crystal  space group  method  result
MgCd2ZnSO3  Pm  SevenNet-0 (machine-learned potential)  cell volume V 131.3 Å³; number of formula units Z 1
GaIn2B3Sb6  P3m1  DFT (PBEsol)  cell volume V (12 atoms) 292.2 Å³
CsYHgSe3  Cmcm  PET-OMat-S+D3(BJ) (machine-learned potential)  cell volume V (24 atoms) 738.9 Å³
Al2GaPN2  C2  r2SCAN meta-GGA  cell volume V 136.4 Å³; number of formula units Z 2
Ba2ReGeO6  P-3m1  SevenNet-0 (machine-learned potential)  cell volume V 149.4 Å³; number of formula units Z 1; volume per atom 14.94 Å³
PdPtB  Pmn21  r2SCAN meta-GGA  cell volume V (6 atoms) 77.70 Å³; volume per atom 12.95 Å³
zirconium titanate  Pmn21  DFT (PBEsol)  cell volume V 225.3 Å³; number of atoms in the cell 12
Rb2PdH6  Fm-3m  DFT-LDA  cell volume V (36 atoms) 564.3 Å³